Simulation summary

r²SCAN+rVV10 predicts that Ba2GeSe4 [P21/m] has an elastic constant (C11) of 51.0 GPa, an elastic constant (C12) of 15.2 GPa, an elastic constant (C13) of 26.0 GPa, an elastic constant (C22) of 62.8 GPa, an elastic constant (C23) of 17.4 GPa and an elastic constant (C33) of 59.6 GPa. r2SCAN gives LuRuO4 [P21/c] (remark: elastically unstable) an elastic constant (C11) of 242 GPa, an elastic constant (C12) of 123 GPa, an elastic constant (C13) of 104 GPa, an elastic constant (C22) of 330 GPa, an elastic constant (C23) of 115 GPa and an elastic constant (C33) of 343 GPa. r2SCAN gives EuAuIn [Pnma] an elastic constant (C44) of 36.0 GPa, an elastic constant (C55) of 13.6 GPa and an elastic constant (C66) of 16.9 GPa. r²SCAN+U gives CoSb2O4 [P42/m] an elastic constant (C16) of 0.3 GPa. r2SCAN predicts that Zr(C2O4)(OH)2 [C2/c] has an elastic constant (C11) of 160 GPa, an elastic constant (C12) of 42.9 GPa, an elastic constant (C13) of 99.0 GPa, an elastic constant (C22) of 59.6 GPa, an elastic constant (C23) of 26.1 GPa and an elastic constant (C33) of 141 GPa. r2SCAN gives Sc4MgPtCu2 [R-3m] an elastic constant (C11) of 142 GPa, an elastic constant (C12) of 70.0 GPa, an elastic constant (C13) of 54.0 GPa, an elastic constant (C33) of 149 GPa, an elastic constant (C44) of 31.1 GPa and an elastic constant (C14) of -6.1 GPa. r2SCAN gives YPtSn [P-62m] an elastic constant (C11) of 202 GPa, an elastic constant (C12) of 75.0 GPa, an elastic constant (C13) of 88.1 GPa, an elastic constant (C33) of 166 GPa and an elastic constant (C44) of 66.6 GPa. r²SCAN+U predicts that CaCoF4 [I41/a] (remark: elastically unstable) has an elastic constant (C11) of 126 GPa, an elastic constant (C12) of 66.4 GPa, an elastic constant (C13) of 34.4 GPa, an elastic constant (C33) of 115 GPa, an elastic constant (C44) of 17.4 GPa and an elastic constant (C66) of -54.9 GPa.